O3 Ru1 Tl1 [R3̄, No. 148], double counting: following, kelvin: 600 / PBEsol+DMFT at 600 K / smaller of the magnetic-ion shares of the valence and conduction band edge states in DMFT, taken as 0 when no gap exists or a wide band sets it 0.0 %
inverse spinel NiFe₂O₄ [Imma, No. 74], double counting: following, kelvin: 600 / PBEsol+DMFT at 600 K / smaller of the magnetic-ion shares of the valence and conduction band edge states in DMFT, taken as 0 when no gap exists or a wide band sets it 39 %
O4 Ti1 V1 [I4̄m2, No. 119], double counting: following, kelvin: 600 / PBEsol+DMFT at 600 K / smaller of the magnetic-ion shares of the valence and conduction band edge states in DMFT, taken as 0 when no gap exists or a wide band sets it 0.0 %
Ir6 Mn6 Re1 [I4/mmm, No. 139], double counting: fixed, kelvin: 600 / PBEsol+DMFT at 600 K with a fixed double counting / smaller of the magnetic-ion shares of the valence and conduction band edge states in DMFT, taken as 0 when no gap exists or a wide band sets it 0.0 %